Calculated properties

At the r2SCAN level, Li₈OS₁₅Ta₈ in Cm, No. 8 shows a mass density of 6.75 g/cm^3 and a cohesion energy of 5.34 eV atom⁻¹.

At the r2SCAN level, GaLi₇Si₂ in Amm2, No. 38 shows a mass density of 1.99 g/cm^3, an energy relative to competing phases of 18 meV per atom, a cohesion energy of 2.60 eV atom⁻¹ and a density of states at the Fermi level of 0.21 per eV per atom.

At the r2SCAN level, V5MoGe2B in Amm2 shows a mass density of 7.17 g/cm^3, an energy relative to competing phases of 95 meV per atom, a cohesion energy of 5.19 eV atom⁻¹ and a density of states at the Fermi level of 0.74 per eV per atom.

According to r2SCAN, PtSi51 in P1 has a mass density of 2.58 g/cm^3, an energy relative to competing phases of 33 meV per atom, a cohesion energy of 4.68 eV atom⁻¹ and a density of states at the Fermi level of 0.02 per eV per atom.

According to r2SCAN, CuSScTe in P2₁/m, No. 11 has a mass density of 4.71 g/cm^3, an energy relative to competing phases of 37 meV per atom and a cohesion energy of 4.49 eV atom⁻¹.

According to r2SCAN, Co₇Cu₂Ni in R-3m, No. 166 has a mass density of 9.12 g/cm^3, an energy relative to competing phases of 44 meV per atom, a cohesion energy of 4.52 eV atom⁻¹ and a density of states at the Fermi level of 0.62 per eV per atom.

According to PBEsol, GeHNbY in I4/mmm, No. 139 has a mass density of 6.81 g/cm^3 and a density of states at the Fermi level of 0.32 per eV per atom.

At the r2SCAN level, As₁₂LaRh₄ in Im-3, No. 204 shows a mass density of 7.55 g/cm^3, an energy relative to competing phases of 100 meV per atom, a cohesion energy of 4.10 eV atom⁻¹ and a density of states at the Fermi level of 0.62 per eV per atom.

According to r2SCAN, KNiF5 in C2/c has a mass density of 3.38 g/cm^3, an energy relative to competing phases of 60 meV per atom and a cohesion energy of 3.55 eV atom⁻¹.

According to LAK, Ca₃P₄Sr₃ in P3m1, No. 156 has a mass density of 2.82 g/cm^3 and an energy relative to competing phases of 18 meV per atom.

According to r2SCAN+rVV10, HfLi₂O₆Te in R3, No. 146 has a mass density of 6.17 g/cm^3 and a cohesion energy of 5.25 eV atom⁻¹.

According to r2SCAN, Ba₅O₁₁Ti₃ in Amm2, No. 38 has a mass density of 5.96 g/cm^3, an energy relative to competing phases of 8 meV per atom and a cohesion energy of 6.23 eV atom⁻¹.